* orthorhombic BAl3N3P (No. 38): AM05 formation enthalpy -0.98 eV atom⁻¹
* Lu3Al5O12 garnet: DFT (r2SCAN) formation enthalpy -3.56 eV atom⁻¹
* rhombohedral NdAlO3 (No. 167): DFT-LDA formation enthalpy -3.66 eV atom⁻¹ [experiment: formation enthalpy = -1794.1 kJ/mol (perovskite, 298 K)]
* tetragonal Sc5ZrPd4 (No. 123): DFT (r2SCAN) formation enthalpy -0.72 eV atom⁻¹
* RhCo2CuAl4 (R-3m): DFT (PBEsol) formation enthalpy -0.61 eV atom⁻¹
* monoclinic Pr2Te4O11 (No. 15): DFT (PBE) formation enthalpy -1.77 eV atom⁻¹
* tetragonal Fe3Al4 (No. 139): DFT (r2SCAN) formation enthalpy -0.20 eV atom⁻¹
* tetragonal Ta4CrSi3 (No. 140): DFT (r2SCAN) formation enthalpy -0.56 eV atom⁻¹
* rhombohedral Ni3Si4 (No. 166): DFT (r2SCAN) formation enthalpy -0.37 eV atom⁻¹
* monoclinic TaW2Mo (No. 12): DFT (r2SCAN) formation enthalpy -0.08 eV atom⁻¹
* rhombohedral K3La3US8 (No. 166): r2SCAN+rVV10 formation enthalpy -2.10 eV atom⁻¹
* monoclinic Y6Zn2S3 (No. 12): DFT (r2SCAN) formation enthalpy -1.31 eV atom⁻¹
* MgPtGa (P63/mmc): DFT (r2SCAN) formation enthalpy -0.73 eV atom⁻¹
* trigonal CaIn2Sn2 (No. 164): optB88-vdW formation enthalpy -0.27 eV atom⁻¹
* monoclinic Pr2Si2O7 (No. 14): DFT (r2SCAN) formation enthalpy -3.42 eV atom⁻¹
* PbBiNiVO6 (R3): r2SCAN+U formation enthalpy -1.65 eV atom⁻¹